Computed values

Q: What does r²SCAN+rVV10 with HSE06 band edges give for NaMgAs (001) (P4/nmm) with a TaN (112̄0) (P6̄2m) overlayer (remark: this method failed a lab check: a barrier's change between two metals on one substrate)?
A: The φ_Bn is 1.69 eV and the φ_Bp is 0.0701 eV.

Q: What does r²SCAN give for Li₂SrGeO₂S₂ (C2)?
A: The average QTAIM atomic volume of Li is 3.3 Å³, the average QTAIM atomic volume of Sr is 19.3 Å³, the average QTAIM atomic volume of Ge is 10.2 Å³, the average QTAIM atomic volume of O is 18.0 Å³ and the average QTAIM atomic volume of S is 33.8 Å³.

Q: What does r²SCAN+rVV10 give for RuTe₂ (100) (Pa3̄) with a MgAu (100) (Pm3̄m) overlayer?
A: The shortest nearest-neighbour distance across the interface is 2.79 Å and the interfacial dipole energy is -1.19 eV.

Task: estimate the r²SCAN+rVV10 result for Ta₂CSb₂ (R3̄m).
Answer: reflectance at a wavelength of 450 nm 49 %, reflectance at a wavelength of 550 nm 53 %, reflectance at a wavelength of 633 nm 51 % and reflectance at a wavelength of 650 nm 51 %

Task: estimate the r²SCAN result for CoSi (P21/c).
Answer: elastic constant C46 7.8 GPa

Task: estimate the r²SCAN+rVV10 result for GdUH₂I₄ (P6̄m2) (at a temperature of 300 K).
Answer: a-axis κ_ph within one 100 nm crystallite 5.2 W m⁻¹ K⁻¹, grain-interior phonon thermal conductivity parallel to b at 100 nm grain size 5.2 W m⁻¹ K⁻¹ and lattice thermal conductivity along the c axis within a single 100 nm grain 0.37 W m⁻¹ K⁻¹

Task: estimate the r²SCAN result for the Y-Cu-Zn compound Y₂Cu₂Zn₁₅ (R3̄m).
Answer: computed band gap E_g 0.00 eV

Task: estimate the r²SCAN+rVV10 result for PbNp₂Br₈ (lead neptunium bromide) (C2/m).
Answer: formation enthalpy -1.67 eV/atom

Task: estimate the r²SCAN result for ordered Sc₀.₅In₀.₅N (R3̄m) (under 10 GPa).
Answer: min. optical phonon freq. at Γ (imag. as negative) 157.1 cm^-1, average κ_L at 300 K 22.13 W m⁻¹ K⁻¹, phonon thermal conductivity κ_ph in the plane normal to c at 300 K 23.12 W m⁻¹ K⁻¹, lattice thermal conductivity in the c direction at 300 K 20.14 W m⁻¹ K⁻¹ and mean κ_lat of the monoisotopic crystal at T = 300 K 22.16 W m⁻¹ K⁻¹

Q: What does LDA give for SrNiCuAu (Pm) (+1% biaxial strain in the (100) plane, other dimensions held)?
A: The electronic DOS in a window of about ±0.2 eV centered on the Fermi energy is 0.454 states/eV per atom, the strain energy per atom is 2.327 meV per atom and the mean in-plane stress σ_∥ (positive = tensile) is 1.799 GPa.

Task: estimate the PET-OMAD-S (machine-learned potential) result for CaBi₂O₆ (calcium bismuth oxide) (P3̄1m).
Answer: K_0 82 GPa

Task: estimate the r²SCAN result for Li₃Sr₂C₆O₆N₆F (P6₃/m).
Answer: maximum polar-mode LO frequency ω_LO 1593 cm^-1

Q: What does PBEsol give for the W-Mo-Co compound W₂MoCo₃ (Pmm2) ((010) plane strained biaxially by +2.4%)?
A: The average volume per atom is 13.0 A^3/atom.

Task: estimate the DD-RSH-CAM result for antisite tantalum on the holmium sublattice in M-type holmium orthotantalate (remark: 4f levels left out).
Answer: charge-state transition level (+/2+) referenced to the VBM 4.44 eV, charge-state transition level (+/2+) under the CBM 2.53 eV, charge-state transition level (0/+) referenced to the VBM 5.72 eV, donor ionization energy (0/+) 1.26 eV, acceptor ionization energy (-/0) 5.90 eV and charge-state transition level (-/0) under the CBM 1.08 eV

Task: estimate the r²SCAN+U shifted to the HSE06 gap result for MgMnTi₂O₆ (magnesium manganese titanium oxide) (R3).
Answer: long-wavelength index of refraction 2.16, high-frequency dielectric constant ε_∞ 4.68, index of refraction at 589 nm 2.25, long-wavelength refractive-index anisotropy 0.141, birefringence Δn at 589 nm 0.158 and V-number 18

Task: estimate the SevenNet-0+D3(BJ) (machine-learned potential) result for a freestanding sheet of YSI (Pmmn) (2-layer slab).
Answer: energy of cleavage 0.23 J/m2

Q: What does r²SCAN give for TaVCrRu (P4mm)?
A: The L* is 81, the a* is 0.00, the colour coordinate b* is 2 and the chroma (C*_ab) is 2.

Q: What does r²SCAN give for the Zr-Zn-In compound Zr₆Zn₅In (Immm)?
A: The indium electric field gradient (V_zz) is 1.83 ×10²¹ V/m², the In-site field-gradient asymmetry parameter is 0.77, the In quadrupolar coupling constant C_Q (absolute value) is 34.2 MHz and the highest ν_NQR(In) is 5.41 MHz.

Task: estimate the r²SCAN + spin-orbit coupling result for free carriers (electrons) in ordered AgGa₀.₅Al₀.₅Se₂ (I4̄).
Answer: highest power factor normalised by the relaxation time at 300 K 1.5 ×10¹⁰ W/(m K² s), highest power factor normalised by the relaxation time at 600 K 4.0 ×10¹⁰ W/(m K² s) and highest power factor normalised by the relaxation time at 900 K 7.2 ×10¹⁰ W/(m K² s)

Q: What does r²SCAN give for ZnTe (F-43m) (+1.5% shear strain between [110] and [001])?
A: The ε(0) is 10.5.
Experiment gives unstrained ZnTe (zincblende, F-43m) a static permittivity of 10.4.

Task: estimate the r²SCAN result for NbPS (Immm).
Answer: shear modulus G 84 GPa and E 212 GPa

Q: What does r²SCAN give for ordered Hf₀.₂₅Ti₀.₇₅ (P6₃/mmc)?
A: The formation enthalpy is 0.03 eV/atom.

Q: What does r²SCAN give for the Y-Rh-Pd-Ga compound Y₂Rh₃PdGa₄ (P4̄m2)?
A: The shear modulus G is 28.3 GPa, the E is 79.3 GPa, the ν is 0.40, the density is 8.13 g cm⁻³, the bulk modulus is 134 GPa and the universal anisotropy is 0.37.

Q: What does r²SCAN give for CuCoSe₄ (copper cobalt selenide) (P2₁/c)?
A: The copper 3d density of states at the Fermi energy per eV per copper atom is 0.30, the cobalt 3d density of states at the Fermi energy per eV per cobalt atom is 0.55 and the selenium 4p density of states at the Fermi energy per eV per selenium atom is 0.27.